r²SCAN+rVV10 predicts that RbCeHgSe₃ [Cmcm] has an energy above the convex hull of 0.0 meV per atom, a cohesion energy of 3.78 eV atom⁻¹, a calculated density of 5.95 g/cm³ and a formation energy E_f calculated with spin–orbit coupling (SOC) of -1.446 eV atom⁻¹.